Simulation summary

RhBa2 [P-3m1] was studied in PET-OMAD-S (machine-learned potential), where its volume of the conventional unit cell (3 atoms) equals 124.9 Å³.
AgNb2O6 [P-1] was studied in DFT-PBEsol, where its volume of the conventional unit cell (9 atoms) equals 117.8 Å³ and its volume per atom equals 13.09 Å³.
Ga4Zr10Sc2C7Br [R-3m] was studied in DFT-r2SCAN, where its volume of the conventional unit cell (hexagonal axes, 72 atoms) equals 1177 Å³.
Within DFT-PBE, Ni2MgSi [Pmmn] is found to have a volume of the conventional unit cell (8 atoms) of 109.9 Å³.
Within DFT-r2SCAN, pyrite-type PtSb2 [Pa-3] is found to have a volume of the conventional unit cell (12 atoms) of 274.8 Å³.
SnCuNi2 [Fm-3m] was studied in DFT-r2SCAN, where its volume of the conventional unit cell equals 207.0 Å³ and its number of formula units Z equals 4.
Within DFT-PBEsol, Zr2LaNaO6 [Fm-3m] is found to have a volume of the conventional unit cell (Z = 4) of 552.3 Å³.
Within MACE-MPA-0 (machine-learned potential), VMoTaO6 [P42nm] (remark: not the ground state) is found to have a volume of the conventional unit cell (Z = 2) of 211.1 Å³.